DFT results

| compound | symmetry | functional | result |
|---|---|---|---|
| Al5BAs6 | P3m1 | MACE-MPA-0 (machine-learned potential) | unit-cell volume 265.0 Å³; number of formula units Z 1 |
| Nb2S3Se | R3m | PBE+D3(BJ) | cell volume V (hexagonal axes) 343.3 Å³; number of formula units Z 3; volume per atom 19.07 Å³ |
| Pt2Se3S | P2/m | rev-vdW-DF2 | unit cell volume 258.2 Å³; number of formula units Z 2 |
| TaTe | P63/m | optB86b-vdW | cell volume (Z = 6) 332.5 Å³ |
| Tl3MoCl5 | C2 | DFT-r2SCAN | conventional cell volume (36 atoms) 1092 Å³ |
| greenockite (cadmium sulphide) | - | Stillinger-Weber (force field) | unit cell volume (Z = 2) 99.33 Å³ |
| Ca3ScPt4 | P4/mmm | DFT-HSE06 | unit cell volume 162.3 Å³; number of formula units Z 1 |
| WPt4Cu | C2/m | DFT-r2SCAN | volume of the conventional unit cell 177.2 Å³; number of atoms in the cell 12 |
| Sr2LuBiO6 | C2/m | SevenNet-0 (machine-learned potential) | volume of the unit cell (Z = 2) 300.0 Å³ |
| Pb2Sn2SeTe3 | C2/m | PET-MAD-S 1.6 (machine-learned potential) | conventional cell volume (16 atoms) 519.9 Å³ |
| SrCdSi | F-43m | r2SCAN+rVV10 | volume of the conventional unit cell 328.7 Å³; number of formula units Z 4 |
| PbSi2 | P3m1 | DFT (LDA) | unit cell volume (12 atoms) 294.8 Å³; volume per atom 24.57 Å³ |